First-principles data

Q: What does GGA-PBEsol give for NaSnP (P4/nmm)?
A: The conventional cell volume is 157.5 Å³ and the number of atoms in the cell is 6.

Q: What does GGA-PBEsol give for ordered TiSi0.5Ge0.5 (C2/m)?
A: The unit cell volume (8 atoms) is 119.3 Å³ and the volume per atom is 14.91 Å³.

Task: estimate the rVV10 result for HgSe (Pnma).
Answer: conventional cell volume (Z = 4) 231.2 Å³ and volume per atom 28.90 Å³

Q: What does Stillinger-Weber (force field) give for Hg2SSe (R3m)?
A: The unit cell volume (hexagonal axes) is 318.8 Å³ and the number of formula units Z is 3.

Q: What does GGA-PBEsol give for HgAg2SI2 (Cmc21)?
A: The cell volume V is 723.6 Å³ and the number of atoms in the cell is 24.

Q: What does PBE+U give for AlMn3Li2O8 (P2/c)?
A: The cell volume is 282.5 Å³, the number of formula units Z is 2 and the volume per atom is 10.09 Å³.

Q: What does r²SCAN give for ZnAg2GeTe4 (I-4)?
A: The conventional cell volume (16 atoms) is 488.6 Å³.

Task: estimate the r²SCAN+rVV10 result for NaB2F8 (C2/m).
Answer: volume of the unit cell (Z = 2) 265.8 Å³

Task: estimate the GGA-PBE result for ordered Sc0.6Ga0.4N (C2/m).
Answer: volume of the unit cell (20 atoms) 217.7 Å³ and volume per atom 10.89 Å³

Task: estimate the GGA-PBEsol result for SnZn4SiO8 (F-43m).
Answer: volume of the unit cell (56 atoms) 606.4 Å³

Task: estimate the HSE06 result for Cu3CaGe (P4mm).
Answer: unit-cell volume (Z = 1) 88.40 Å³

Task: estimate the GGA-PBEsol result for ZnCaPbS3 (Cmcm).
Answer: cell volume 539.9 Å³ and number of atoms in the cell 24

Q: What does GGA-PBEsol give for LaPdAs (P-6m2)?
A: The cell volume (3 atoms) is 65.29 Å³ and the volume per atom is 21.76 Å³.

Task: estimate the GGA-PBE result for Ni2CoSi6 (I4/mmm).
Answer: conventional cell volume 236.0 Å³, number of atoms in the cell 18 and volume per atom 13.11 Å³

Task: estimate the GGA-PBEsol result for YAgSe2 (Pmm2).
Answer: cell volume 90.20 Å³, number of atoms in the cell 4 and volume per atom 22.55 Å³

Q: What does r²SCAN+D4 give for pyrite-type OsS2?
A: The unit cell volume (12 atoms) is 177.8 Å³ and the volume per atom is 14.82 Å³.

Q: What does r²SCAN+D3(BJ)-ATM give for Ga4Al2P3As3 (P1)?
A: The cell volume V (12 atoms) is 255.8 Å³.

Q: What does PET-OMat-S (machine-learned potential) give for RuTaN (P4/nmm)?
A: The unit cell volume is 73.08 Å³ and the number of atoms in the cell is 6.

Task: estimate the r²SCAN+rVV10 result for Sr3Pd3Sn (Cmcm).
Answer: cell volume 724.9 Å³ and number of atoms in the cell 28

Task: estimate the PET-MAD-S 1.6 (machine-learned potential) result for CdZnTe2 (P-4m2).
Answer: unit cell volume 126.8 Å³ and number of atoms in the cell 4

Task: estimate the GGA-PBEsol result for Sn2Ge3STe4 (C2/m).
Answer: conventional cell volume 526.7 Å³ and number of formula units Z 2

Q: What does MACE-MPA-0 (machine-learned potential) give for Ni10RhCo (I4/mmm)?
A: The unit-cell volume (Z = 2) is 270.3 Å³ and the volume per atom is 11.26 Å³.

Q: What does r²SCAN give for SnSr23Si8O40 (P4)?
A: The cell volume (72 atoms) is 1045 Å³.

Q: What does r²SCAN+rVV10 give for ZrPdCu4 (F-43m)?
A: The cell volume V (24 atoms) is 319.5 Å³ and the volume per atom is 13.31 Å³.